Simulation summary

Task: estimate the MACE-MPA-0 (machine-learned potential) result for PbHg2SeTe2 (space group Imm2).
Answer: unit cell volume 465.5 Å³, number of formula units Z 2 and volume per atom 38.79 Å³

Task: estimate the DFT (r2SCAN) result for rock salt hafnium(III) nitride (space group Fm-3m, No. 225).
Answer: unit cell volume 92.68 Å³ and number of atoms in the cell 8

Task: estimate the DFT (PBE) result for Li2HfWO6 (space group R3, No. 146).
Answer: unit cell volume (hexagonal axes, 30 atoms) 327.4 Å³ and volume per atom 10.91 Å³

Q: What does DFT (PBE) give for K2LiAs (space group Cmcm)?
A: The unit cell volume (16 atoms) is 493.7 Å³ and the volume per atom is 30.86 Å³.

Q: What does DFT (PBEsol) give for Cd5STe4 (space group R3m, No. 160)?
A: The unit cell volume (hexagonal axes) is 964.8 Å³ and the number of formula units Z is 3.

Q: What does DFT (r2SCAN) give for BaCa3MgTe5 (space group Cm, No. 8)?
A: The unit cell volume is 670.4 Å³ and the number of formula units Z is 2.

Task: estimate the DFT (r2SCAN) result for Ag2Au5Zn4 (space group P-1).
Answer: unit cell volume (11 atoms) 190.5 Å³ and volume per atom 17.32 Å³

Q: What does DFT (r2SCAN) give for HfCo2 (space group Fd-3m, No. 227) (remark: doubtful)?
A: The unit cell volume is 325.4 Å³, the number of atoms in the cell is 24 and the volume per atom is 13.56 Å³.

Q: What does DFT (PBEsol) give for ScZrIr4 (space group F-43m, No. 216)?
A: The unit cell volume is 394.4 Å³ and the number of atoms in the cell is 24.

Task: estimate the PET-OMat-S+D3(BJ) (machine-learned potential) result for Ga5AlP6 (space group P31m, No. 157).
Answer: unit cell volume (12 atoms) 242.6 Å³

Task: estimate the PET-OMat-S (machine-learned potential) result for WAg2Cu (space group P4/mmm, No. 123).
Answer: unit cell volume (Z = 1) 62.45 Å³ and volume per atom 15.61 Å³

Task: estimate the DFT (PBEsol) result for AuSbSn (space group P4/nmm).
Answer: unit cell volume (6 atoms) 143.7 Å³